Ni₃FeTe₄ [P-43m, no. 215] / DFT (r2SCAN) / net magnetic moment: 0.00 μB per formula unit
MoV₃Se₈ [C2/m, no. 12] / DFT (LDA) (remark: another spin order may be lower) / total spin moment: 2.70 μB per formula unit
Sr₂MnMoO₆ [P1, no. 1] / r2SCAN+U / net magnetic moment per formula unit: 0.00 μB
manganese(III) orthophosphate [Cmcm, no. 63] / DFT (r2SCAN) / net moment per formula unit: 4.00 μB
tricopper phosphide [Cmcm, no. 63] / r2SCAN+rVV10 / total magnetic moment per formula unit: 0.00 μB
Li₃Rh₄SiB₂ [P4/mbm, no. 127] / DFT-PBE / magnetic moment: 0.00 μB/formula unit
A-gadolinium(III) oxide / DFT-PBE (remark: other calculations of this phase find no net moment) / total magnetic moment: 14.0 μB per formula unit
Pd₂NiSi [Pnma, no. 62] / DFT (r2SCAN) / total spin moment: 0.00 μB per formula unit
Lu₃BC₃ [Cmcm, no. 63] / r2SCAN+rVV10 / magnetic moment: 0.00 μB per formula unit
antimony sulfide bromide [C2/m, no. 12] / HSE06+D3 / magnetic moment: 0.00 μB per formula unit
Nb₅Ga₃Al₁₈ [Cmmm, no. 65] / DFT (r2SCAN) / net moment: 0.00 μB/formula unit
Hf₃Be₂C₄ [R-3m, no. 166] / DFT (r2SCAN) / net moment: 0.00 μB per formula unit
V₈AlC₄ [C2/m, no. 12] / DFT (r2SCAN) (remark: the magnetic order is undecided) / total spin moment: 0.59 μB per formula unit
MnFeTi₂O₆ [R3, no. 146] / hybrid DFT (HSE06) / net magnetic moment per formula unit: 1.0 μB
BaSrBiInS5 [Cmc21] / r2SCAN+rVV10 / total magnetic moment: 0.00 μB/formula unit
double perovskite Sr₂YSbO₆ / DFT (r2SCAN) / magnetic moment: 0.00 μB/formula unit
KAu₃Te₂ [C2/m, no. 12] / DFT (r2SCAN) / magnetic moment: 0.00 μB per formula unit
UFeSi2 [Immm] / DFT (r2SCAN) (remark: the magnetic order is undecided) / net magnetic moment: 1.1 μB/formula unit
Fe₂SeS₂ [R-3m, no. 166] / r2SCAN+rVV10 / net moment: 0.00 μB/formula unit
Pd5InAl2 [I4/mmm] / DFT (r2SCAN) / net magnetic moment per formula unit: 0.00 μB
Ca₂Si₂Sb₃P [C2, no. 5] / r2SCANh / net magnetic moment: 0.00 μB/formula unit
ThOsSb3 [Pbcm] / revTPSS / total spin moment per formula unit: 0.00 μB
Ce3Np2O10 [R-3m] / DFT (r2SCAN) (remark: the magnetic order is undecided) / net moment: 6.0 μB per formula unit
RuGa₃ [P4₂/mnm, no. 136] / DFT (r2SCAN) / total spin moment: 0.00 μB/formula unit